{"formula": "ScIn₂GaO₆", "sg": "R3", "xc": "DFT-LDA", "volume of the conventional unit cell (hexagonal axes, 30 atoms) [Å³]": 343.6}
{"formula": "rock-salt NbC", "sg": "Fm-3m", "xc": "WC", "volume of the conventional unit cell (Z = 4) [Å³]": 88.59}
{"formula": "Ni₂AsO₅", "sg": "I4₁/amd", "xc": "PBE+U", "volume of the conventional unit cell (Z = 4) [Å³]": 380.2, "volume per atom [Å³]": 11.88}
{"formula": "CaAgBi₂", "sg": "I4/mmm", "xc": "r2SCAN meta-GGA", "volume of the conventional unit cell (16 atoms) [Å³]": 438.9}
{"formula": "NpPt₃", "sg": "P6₃/mmc", "xc": "r2SCAN meta-GGA", "volume of the conventional unit cell [Å³]": 285.0, "number of formula units Z": 4, "volume per atom [Å³]": 17.81}
{"formula": "Fe2Rh5Pd", "sg": "I4/mmm", "xc": "BEEF-vdW", "volume of the conventional unit cell (Z = 2) [Å³]": 224.7}
{"formula": "BeAg4O6", "sg": "R-3m", "xc": "GGA-PBE", "volume of the conventional unit cell (hexagonal axes, 33 atoms) [Å³]": 487.3}
{"formula": "InGaAl2Se6", "sg": "Cm", "xc": "GGA-PBE", "volume of the conventional unit cell [Å³]": 588.5, "number of formula units Z": 2}
{"formula": "Al₄P₃As", "sg": "Amm2", "xc": "GFN1-xTB (tight binding)", "volume of the conventional unit cell [Å³]": 686.2, "number of formula units Z": 4}
{"formula": "spinel CdAl2O4", "sg": "Fd-3m", "xc": "RPBE", "volume of the conventional unit cell [Å³]": 621.4, "number of formula units Z": 8, "volume per atom [Å³]": 11.10}
{"formula": "In₃PSb₂", "sg": "Imm2", "xc": "SCAN", "volume of the conventional unit cell (12 atoms) [Å³]": 375.9}
{"formula": "AgMnCrO5", "sg": "C2/c", "xc": "r2SCAN+rVV10", "volume of the conventional unit cell (Z = 4) [Å³]": 371.8, "volume per atom [Å³]": 11.62}